Calculated properties

Pd4Au3Zn2 [C2/m] by r²SCAN -> elastic modulus c46 -5.8 GPa
Ti2WGe6 [C222] by r²SCAN -> elastic modulus c44 100 GPa, elastic modulus c55 104 GPa, elastic modulus c66 115 GPa
Zr4AlC2Sb [P-6m2] by r²SCAN -> elastic modulus c11 228 GPa, elastic modulus c12 88.4 GPa, elastic modulus c13 82.9 GPa, elastic modulus c33 245 GPa, elastic modulus c44 97.0 GPa
Y3RhAl3Ge2 [P-62m] by r²SCAN -> elastic modulus c11 171 GPa, elastic modulus c12 51.8 GPa, elastic modulus c13 65.1 GPa, elastic modulus c33 200 GPa, elastic modulus c44 98.6 GPa
C14H14N2Na2O5 [Pc] by r2SCAN+rVV10 -> elastic modulus c46 0.2 GPa
MgHfPdCu [F-43m] by r²SCAN -> elastic modulus c11 170 GPa, elastic modulus c12 106 GPa, elastic modulus c44 60.8 GPa
LaPdCrO6 [P-31c] by r²SCAN -> elastic modulus c11 256 GPa, elastic modulus c12 146 GPa, elastic modulus c13 104 GPa, elastic modulus c33 174 GPa, elastic modulus c44 48.2 GPa, elastic modulus c15 23.1 GPa
Co2V2O5(SeO3)2 [P2_1/m] by r2SCAN+U -> elastic modulus c46 11.8 GPa